DFT results

We ran r2SCAN+U on beta-As$_2$Co$_2$O$_7$ and found that its density ρ is 4.80 g/cm3.
We ran r²SCAN on rhombohedral NaO$_6$SbSr$_3$ (space group No. 167) and found that its density ρ is 5.23 g/cm3, its decomposition energy (negative if stable) is -73 meV atom⁻¹ and its crystal binding energy relative to isolated atoms is 4.95 eV per atom.
We ran r2SCAN+U on orthorhombic Bi$_2$MnO$_8$Sb (space group No. 65) and found that its density ρ is 7.63 g/cm3.
We ran HSE on rhombohedral AlAs$_7$B$_6$ (space group No. 146) and found that its density ρ is 4.956 g/cm3, its average nearest-neighbour interatomic distance is 2.090 Å, its cell parameter a is 9.169 Å, its cell parameter along the c axis is 8.509 Å and its average first-shell bond length around the As site is 2.085 Å.
When CuHg2BSe2S2 (space group Pmn21) is calculated with GGA-PBEsol, the density ρ is 7.096 g/cm3, the average nearest-neighbour interatomic distance is 2.159 Å, the cell parameter a is 7.577 Å, the cell parameter along the b axis is 6.792 Å, the cell parameter along the c axis is 6.345 Å and the average distance from the Cu site to its 4 nearest neighbors is 2.354 Å.
We ran r2SCAN+rVV10 on rhombohedral GaPSZn (space group No. 160) and found that its density ρ is 4.16 g/cm3, its decomposition energy (negative if stable) is 25 meV atom⁻¹ and its crystal binding energy relative to isolated atoms is 3.55 eV per atom.
When wurtzite-stannite CdCu$_2$Se$_4$Si is calculated with r2SCAN+rVV10, the density ρ is 5.48 g/cm3, the decomposition energy (negative if stable) is -1 meV atom⁻¹ and the crystal binding energy relative to isolated atoms is 3.61 eV per atom.
When orthorhombic As$_6$CsHg$_4$Mg$_4$Rb (space group No. 69) is calculated with HSE, the density ρ is 5.986 g/cm3, the average nearest-neighbour interatomic distance is 2.832 Å, the cell parameter a is 8.911 Å, the cell parameter along the b axis is 8.975 Å, the cell parameter along the c axis is 21.75 Å and the average nearest-neighbor distance around Cs (CN = 20) is 4.157 Å.
We ran r²SCAN on CaAg2WS4 (space group P-1) and found that its density ρ is 5.64 g/cm3, its decomposition energy (negative if stable) is 67 meV atom⁻¹ and its crystal binding energy relative to isolated atoms is 4.39 eV per atom.
We ran HSE on rhombohedral PSc$_2$Tl (space group No. 166) and found that its density ρ is 6.15 g/cm3 and its decomposition energy (negative if stable) is -16 meV atom⁻¹.
We ran r²SCAN on trigonal InZn$_3$ (space group No. 147) (nonmagnetic calculation) and found that its density ρ is 7.09 g/cm3, its crystal binding energy relative to isolated atoms is 1.67 eV per atom and its total DOS at the Fermi energy is 0.321 per eV per atom.
When cubic ClTi (space group No. 225) (nonmagnetic calculation) is calculated with r²SCAN, the density ρ is 4.45 g/cm3, the crystal binding energy relative to isolated atoms is 3.33 eV per atom and the total DOS at the Fermi energy is 1.23 per eV per atom.
We ran r2SCAN+rVV10 on Ti2O3(SO4) (space group C2/c) and found that its density ρ is 3.67 g/cm3, its decomposition energy (negative if stable) is 17 meV atom⁻¹ and its crystal binding energy relative to isolated atoms is 5.87 eV per atom.
When YSc4 (space group I4/mmm) is calculated with r²SCAN, the density ρ is 3.31 g/cm3.
When trigonal CrMo$_2$V (space group No. 164) is calculated with r²SCAN, the density ρ is 8.62 g/cm3, the decomposition energy (negative if stable) is 89 meV atom⁻¹, the crystal binding energy relative to isolated atoms is 4.86 eV per atom and the total DOS at the Fermi energy is 0.47 per eV per atom.
We ran a learned potential on Ge$_{0.24}$Te$_{0.144}$S$_{0.616}$ glass and found that its density ρ is 2.987 g/cm3, its total atomic number density is 32.350 atoms/nm³ and its average number of nearest neighbors per atom is 2.500.